| Compound | Space group | Functional | Remark | Result | experiment |
|---|---|---|---|---|---|
| C₈H₈Cl₂N₄Pd | P1̄, No. 2 | r2SCAN+rVV10 | - | hull distance 332 meV per atom; E_coh 4.68 eV atom⁻¹; D_calc 2.18 g/cm³ | - |
| LiCa2YSe4 | P2/m | r²SCAN | - | hull distance 30 meV per atom; E_coh 4.61 eV atom⁻¹; D_calc 4.14 g/cm³ | - |
| C₁₂H₈Br₂CoN₄ | Pnnm, No. 58 | r2SCAN+rVV10 | - | hull distance 286 meV per atom; E_coh 5.11 eV atom⁻¹; D_calc 2.09 g/cm³ | - |
| HfTiFe2Co2Al2 | P-4m2 | r²SCAN | - | hull distance 56 meV per atom; E_coh 5.04 eV atom⁻¹; D_calc 8.38 g/cm³; formation enthalpy with spin-orbit coupling -0.414 eV atom⁻¹ | - |
| UCePo₄ | Imm2, No. 44 | r2SCAN+rVV10 | Two compounds that might be among its lowest competing phases, U11Po20 (structure by analogy, space group P4, with 31 atoms in its primitive cell) and Ce10Po19 (structure by analogy, space group P4_2/n, with 58 atoms in its primitive cell), went uncalculated, so the energy above the hull may be too low | hull distance 16 meV per atom | - |
| CuMg₂P₂O₈ | P1̄, No. 2 | r2SCAN+U | - | hull distance 0.0 meV per atom; D_calc 3.50 g/cm³ | - |
| In₂BaSb₄ | Pnma, No. 62 | r2SCAN+rVV10 | - | hull distance 1 meV per atom; E_coh 3.17 eV atom⁻¹; D_calc 6.22 g/cm³; formation enthalpy with spin-orbit coupling -0.502 eV atom⁻¹ | density 6.327 g/cm³ (orthorhombic, calculated from lattice parameters) |
| Mn₂Ac₃NaO₉ | P3̄m1, No. 164 | r2SCAN+U | - | hull distance 0.0 meV per atom; D_calc 8.55 g/cm³; formation enthalpy with spin-orbit coupling -2.939 eV atom⁻¹ | - |
| SrTlLiBr₄ | P2₁/m, No. 11 | r2SCAN+rVV10 | - | hull distance 48 meV per atom; E_coh 3.46 eV atom⁻¹; D_calc 4.79 g/cm³; formation enthalpy with spin-orbit coupling -1.741 eV atom⁻¹ | - |
| In2TeSe2 | I41md | r2SCAN+rVV10 | - | hull distance 9 meV per atom; E_coh 3.22 eV atom⁻¹; D_calc 5.05 g/cm³; formation enthalpy with spin-orbit coupling -0.579 eV atom⁻¹ | - |
| KFr₅Br₆ | C2/m, No. 12 | r2SCAN+rVV10 | - | hull distance 57 meV per atom; D_calc 4.78 g/cm³; formation enthalpy with spin-orbit coupling -1.933 eV atom⁻¹ | - |
| Co₂NiMgO₆ | P1̄, No. 2 | r2SCAN+U | - | hull distance 133 meV per atom; D_calc 4.86 g/cm³ | - |